Computed values

Sr2InO3Br in P4/nmm by r2SCAN+rVV10 -> Br NQCC (absolute value) 15.5 MHz, max. NQR freq. (Br) 7.77 MHz
Sc3Pd2CuIn3 in P-62m by r2SCAN meta-GGA -> Pd NQCC (absolute value) 210 MHz, max. NQR freq. (Pd) 63.1 MHz, EFG tensor eigenvalue V_zz for Cu 3.79 ×10²¹ V/m², EFG asymmetry parameter η at the Cu site 0.00, Cu NQCC (absolute value) 20.2 MHz, max. NQR freq. (Cu) 10.1 MHz
CuMnSe4 in P2_1/c by r2SCAN meta-GGA -> Mn NQCC (absolute value) 6.71 MHz, max. NQR freq. (Mn) 1.80 MHz
RbNaLi6Si2O8 in C2/m by r2SCAN meta-GGA -> Na NQCC (absolute value) 0.589 MHz, max. NQR freq. (Na) 0.295 MHz
La2HfIn9 in P4/mmm by r2SCAN meta-GGA -> Hf NQCC (absolute value) 890 MHz, max. NQR freq. (Hf) 191 MHz
CaMg2Pd3 in P4/mmm by r2SCAN meta-GGA -> Mg NQCC (absolute value) 0.241 MHz, max. NQR freq. (Mg) 0.072 MHz
Pd3Cu3Ag in P6_3/m by r2SCAN meta-GGA -> Cu NQCC (absolute value) 7.43 MHz, max. NQR freq. (Cu) 4.19 MHz, EFG tensor eigenvalue V_zz for Ag 2.88 ×10²¹ V/m², EFG asymmetry parameter η at the Ag site 0.00
La8Ir2In in C2/m by r2SCAN meta-GGA -> In NQCC (absolute value) 68.9 MHz, max. NQR freq. (In) 10.8 MHz